Computed values

Compound	Space group	Case	Method	Remark	Formation enthalpy [eV]
FeNb4S8	P63/mmc	neutral Fe vacancy, Fe-rich	r2SCAN	-	1.2
In5Al3As8	Cm	neutral In vacancy (site 4 of 5), 32-atom cell, from the pure elements	LDA	doubtful: it includes the strain energy of another functional's geometry	3.6
InO4Ta	Pnc2, No. 30	neutral Ta-on-In antisite defect, 24-atom cell, μi = μi(pure element)	MACE-MPA-0 (machine-learned potential)	-	-2.3
Ba3Ga4Si2	C2/m, No. 12	neutral interstitial Si, 27-atom cell, μi = μi(pure element)	LDA	doubtful: it includes the strain energy of another functional's geometry	0.8
Ag3Ga2InSe6	I-4, No. 82	neutral Ag monovacancy, Ag-rich conditions	r2SCAN+rVV10	-	0.6
CrPt3Si4Y2	P-4m2, No. 115	neutral Pt-on-Si antisite defect (site 1 of 3), 30-atom cell, μi = μi(pure element)	MS-B86bl	doubtful: it includes the strain energy of another functional's geometry	0.9
BaZrGeO5	C2/c	neutral Ba vacancy, 32-atom cell, from the pure elements	HSE06	doubtful: it includes the strain energy of another functional's geometry	10.0
La2Pd4Al3Si	P-4m2	neutral Al-on-La antisite, 30-atom cell, from the pure elements	r2SCAN	-	3.2